crystal; space group; method; result
Li5Pt2Ge4; P-3m1; r²SCAN; "unit-cell volume 168.6 Å³; number of formula units Z 1"
Na3MnF6; P21/c; r2SCAN+U+rVV10; unit cell volume (20 atoms) 243.0 Å³
Cu3As; Pm-3m; r2SCAN+D3(BJ); "unit cell volume 91.54 Å³; number of atoms in the cell 4"
NaTaSeS; P-6m2; DFT-LDA; "unit cell volume 144.5 Å³; number of formula units Z 2"
TaW2Au; P4/nmm; r²SCAN; "unit cell volume (8 atoms) 132.8 Å³; volume per atom 16.60 Å³"
HgCoS2; R3m; r²SCAN; "unit cell volume (hexagonal axes) 260.5 Å³; number of formula units Z 3; volume per atom 21.71 Å³"
Si2B2O7; C2; r²SCAN; unit cell volume (Z = 4) 480.9 Å³
Al2SiS2; R3m; r2SCAN+D4; cell volume V (hexagonal axes, 30 atoms) 650.7 Å³
TiNbMoZn; P4mm; AM05; "unit cell volume 62.25 Å³; number of formula units Z 1"
α-CdSO4; Pmn21; r2SCAN+rVV10; "unit cell volume 143.8 Å³; number of formula units Z 2"
Hf2TaMo3; P4mm; HSEsol; "volume of the conventional unit cell (6 atoms) 104.2 Å³; volume per atom 17.37 Å³"
Sn2TaS2; R3m; vdW-DF-cx; "cell volume (hexagonal axes) 325.5 Å³; number of atoms in the cell 15"
LaAgOS; P4/nmm; r²SCAN; "unit cell volume 150.6 Å³; number of atoms in the cell 8"
TaVGe2Si2; C2/m; r2SCAN+SOC; "volume of the conventional unit cell 173.8 Å³; number of atoms in the cell 12"
As4AlGaN3P3; P3m1; DFT-LDA; "cell volume V 434.2 Å³; number of formula units Z 2; volume per atom 18.09 Å³"
ThRu4As10P2; C2/m; r²SCAN; "volume of the unit cell 605.2 Å³; number of atoms in the cell 34; volume per atom 17.80 Å³"
Ni15MnO16; Immm; r2SCAN+U; volume of the conventional unit cell (Z = 4) 1184 Å³
Ga3PAs2; Cm; MACE-MPA-0 (machine-learned potential); "conventional cell volume (Z = 4) 543.8 Å³; volume per atom 22.66 Å³"
rhombohedral BiAlO3; R3c; CHGNet 0.3.0 (machine-learned potential); "cell volume V (hexagonal axes) 341.1 Å³; number of atoms in the cell 30"
Ag5Ni3; P2/m; HSE03; cell volume V (Z = 1) 119.6 Å³
Sr5Se4Te; Immm; PET-OMat-S+D3(BJ) (machine-learned potential); "unit cell volume 626.7 Å³; number of formula units Z 2; volume per atom 31.34 Å³"
BeCd3Te4; I-42m; PET-OMAD-S (machine-learned potential); unit cell volume (Z = 2) 490.6 Å³
YAsO3; P21/c; r2SCAN+rVV10; cell volume V (20 atoms) 253.0 Å³
Ta8Nb2Ni; C2/m; PET-OMat-S (machine-learned potential); "cell volume 387.9 Å³; number of formula units Z 2; volume per atom 17.63 Å³"